Calculated properties

Task: estimate the r²SCAN result for SrLaAgZn (space group Pm).
Answer: volume of the conventional unit cell 118.4 Å³, number of atoms in the cell 4 and volume per atom 29.60 Å³

Q: What does r²SCAN give for NaFe₂TiO₆ (sodium iron titanium oxide) (space group C2, #5)?
A: The unit-cell volume (20 atoms) is 254.2 Å³ and the volume per atom is 12.71 Å³.

Task: estimate the rVV10 result for Nb₃Sn₂S₅Se₅ (space group P3m1, #156).
Answer: unit-cell volume 343.3 Å³ and number of formula units Z 1

Task: estimate the PBEsol result for Al₂Ga₂GeSb₂Te (space group C2, #5).
Answer: cell volume (Z = 2) 442.9 Å³

Task: estimate the PBEsol result for intermetallic RuVCoGa (space group F4̄3m, #216).
Answer: unit cell volume (16 atoms) 198.4 Å³

Q: What does PET-MAD-S 1.6 (machine-learned potential) give for HfZrNb₂O₈ (hafnium zirconium niobium oxide) (space group Amm2, #38)?
A: The conventional cell volume (24 atoms) is 259.5 Å³ and the volume per atom is 10.81 Å³.

Q: What does SevenNet-0 (machine-learned potential) give for Ni2SbPO8 (space group Imm2)?
A: The unit cell volume (Z = 2) is 240.6 Å³.

Task: estimate the GFN1-xTB (tight binding) result for InGaAlAs₃ (indium gallium aluminum arsenide) (space group Cc, #9).
Answer: volume of the conventional unit cell 564.2 Å³, number of atoms in the cell 24 and volume per atom 23.51 Å³

Task: estimate the PBEsol result for intermetallic Fe₂CoPt₂Ni₃ (space group Pmm2, #25).
Answer: volume of the unit cell 95.35 Å³ and number of formula units Z 1

Task: estimate the r2SCAN+rVV10 result for LiBa2AuBi2 (space group P-6m2).
Answer: cell volume 195.1 Å³, number of formula units Z 1 and volume per atom 32.52 Å³

Q: What does vdW-DF-cx give for ScAlN₂ (scandium aluminum nitride) (space group R3̄m, #166)?
A: The volume of the unit cell (hexagonal axes) is 118.7 Å³ and the number of formula units Z is 3.

Q: What does MACE-MPA-0 (machine-learned potential) give for B19 TiAu martensite?
A: The cell volume V (4 atoms) is 68.06 Å³.

Task: estimate the r²SCAN result for intermetallic RhCu₂Be₃ (space group P4/mmm, #123).
Answer: unit cell volume 59.94 Å³, number of atoms in the cell 6 and volume per atom 9.990 Å³

Q: What does SevenNet-l3i5 (machine-learned potential) give for intermetallic Hf₆NiBi₂ (space group P6̄2m, #189)?
A: The unit cell volume is 194.1 Å³ and the number of formula units Z is 1.

Task: estimate the r²SCAN result for Ba₂ZrTiO₆ (barium zirconium titanium oxide) (space group P4/mmm, #123).
Answer: unit cell volume 137.8 Å³, number of atoms in the cell 10 and volume per atom 13.78 Å³

Task: estimate the PBEsol result for intermetallic HfZr₇Pt₂Cu₂ (space group Cm, #8).
Answer: cell volume V (24 atoms) 457.0 Å³

Task: estimate the r2SCAN+rVV10 result for CdIn₆Br₈ (cadmium indium bromide) (space group R3̄, #148).
Answer: cell volume V (hexagonal axes) 1511 Å³ and number of atoms in the cell 45

Task: estimate the LDA result for Hf2FePtSb2 (space group I-42d).
Answer: unit-cell volume (Z = 4) 460.6 Å³

Q: What does PET-OMat-S (machine-learned potential) give for YAg₂B₂C (space group I4/mmm, #139)?
A: The cell volume is 165.8 Å³, the number of formula units Z is 2 and the volume per atom is 13.82 Å³.

Q: What does rev-vdW-DF2 give for Ge₄SSe₃ (space group Pmc2₁, #26)?
A: The unit-cell volume is 365.4 Å³, the number of atoms in the cell is 16 and the volume per atom is 22.84 Å³.

Task: estimate the r2SCAN+rVV10 result for Hf₆ON (space group R3̄, #148).
Answer: cell volume V (hexagonal axes) 409.9 Å³ and number of atoms in the cell 24

Q: What does PBEsol give for RbAu₃Se₂ (rubidium gold selenide) (space group P3̄m1, #164)?
A: The unit cell volume is 168.1 Å³ and the number of formula units Z is 1.

Q: What does RPBE give for monoclinic chromic chloride?
A: The conventional cell volume is 477.4 Å³, the number of atoms in the cell is 16 and the volume per atom is 29.84 Å³.

Q: What does PET-OMat-S (machine-learned potential) give for intermetallic MnFePt₆ (space group P4/mmm, #123)?
A: The unit cell volume is 120.2 Å³, the number of atoms in the cell is 8 and the volume per atom is 15.02 Å³.

Task: estimate the PET-OMAD-S (machine-learned potential) result for C49 hafnium disilicide (space group Cmcm, #63).
Answer: volume of the conventional unit cell (12 atoms) 190.9 Å³

Q: What does PBEsol give for MgCu₂SiS₂TeSe (space group Cc, #9)?
A: The cell volume V (Z = 4) is 683.3 Å³ and the volume per atom is 21.35 Å³.

Task: estimate the MEAM (force field) result for intermetallic PtCu₄ (space group R3̄m, #166).
Answer: volume of the conventional unit cell (hexagonal axes, 15 atoms) 191.2 Å³

Task: estimate the MACE-MPA-0 (machine-learned potential) result for MgCu₂Se₂ (magnesium copper selenide) (space group R3̄m, #166).
Answer: unit-cell volume (hexagonal axes, 15 atoms) 276.7 Å³

Task: estimate the r²SCAN result for KMgZr₂F₁₁ (potassium magnesium zirconium fluoride) (space group P1, #1).
Answer: volume of the unit cell 209.2 Å³ and number of atoms in the cell 15

Q: What does r²SCAN give for AgInSb (silver indium antimonide) (space group Ima2, #46)?
A: The volume of the conventional unit cell (Z = 4) is 283.2 Å³.

Task: estimate the PBE result for Cs₂LiGaF₆ (cesium lithium gallium fluoride) (space group P3̄m1, #164).
Answer: unit cell volume (10 atoms) 183.8 Å³

Task: estimate the PBEsol result for intermetallic PdAgZnAl (space group F4̄3m, #216).
Answer: unit-cell volume 233.5 Å³ and number of atoms in the cell 16